Computed values

Compound & Symmetry & Theory & Result \\
\hline
Ag$_{3}$PSe$_{4}$ & Pmn2$_{1}$ & r2SCAN & average on-site IFC (Ag) 45 N/m; average on-site IFC (P) 242 N/m; average on-site IFC (Se) 118 N/m \\
CaAuAl & Pnma & r2SCAN & average on-site IFC (Ca) 74 N/m; average on-site IFC (Au) 82 N/m; average on-site IFC (Al) 84 N/m \\
CuFeO(PO$_{4}$) & Pnma & r²SCAN+U & average on-site IFC (Cu) 199 N/m; average on-site IFC (Fe) 250 N/m; average on-site IFC (P) 977 N/m; average on-site IFC (O) 317 N/m \\
Y$_{2}$O$_{2}$(O$_{2}$) & C2/m & r2SCAN & average on-site IFC (Y) 246 N/m; average on-site IFC (O) 193 N/m \\
HfNi$_{4}$P$_{2}$ & P4$_{2}$/mnm & r2SCAN & average on-site IFC (Hf) 135 N/m; average on-site IFC (Ni) 162 N/m; average on-site IFC (P) 215 N/m \\
InBF$_{4}$ & Pnma & r2SCAN & average on-site IFC (In) 23 N/m; average on-site IFC (B) 575 N/m; average on-site IFC (F) 206 N/m \\
cubic Zn$_{2}$Ti$_{3}$O$_{8}$ & - & r2SCAN & average on-site IFC (Zn) 169 N/m; average on-site IFC (Ti) 352 N/m; average on-site IFC (O) 225 N/m \\
Y$_{2}$AgAuO$_{4}$ & P$\bar{6}$m2 & r2SCAN & average on-site IFC (Ag) 132 N/m; average on-site IFC (Y) 216 N/m; average on-site IFC (Au) 176 N/m; average on-site IFC (O) 184 N/m \\
LaBiV$_{2}$O$_{8}$ & I$\bar{4}$m2 & r2SCAN & average on-site IFC (La) 204 N/m; average on-site IFC (Bi) 121 N/m; average on-site IFC (V) 782 N/m; average on-site IFC (O) 215 N/m \\
AgBS$_{2}$ & I$\bar{4}$2d & r2SCAN & average on-site IFC (Ag) 54 N/m; average on-site IFC (B) 198 N/m; average on-site IFC (S) 198 N/m \\
CdCo(AsO$_{4}$)(OH) & Pnma & r²SCAN+U & average on-site IFC (Cd) 123 N/m; average on-site IFC (Co) 209 N/m; average on-site IFC (H) 253 N/m; average on-site IFC (As) 742 N/m; average on-site IFC (O) 274 N/m \\
NiCoP$_{4}$O$_{12}$ & C2/c & r²SCAN+U & average on-site IFC (Ni) 205 N/m; average on-site IFC (Co) 161 N/m; average on-site IFC (P) 1036 N/m; average on-site IFC (O) 399 N/m \\